DFT results

Task: estimate the r2SCAN result for Fe$_2$Pd [I4/mmm].
Answer: total spin moment per formula unit 6.37 μB

Task: estimate the r²SCAN+U result for Ra$_3$TiTa$_2$O$_9$ [P-1].
Answer: total spin moment per formula unit 0.00 μB

Q: What does r²SCAN+U give for CaCrAmO$_4$ [P-1]?
A: The total spin moment per formula unit is 0.00 μB.

Task: estimate the r2SCAN result for Ni$_{10}$Pd$_6$B [Im-3m].
Answer: total spin moment per formula unit 7.78 μB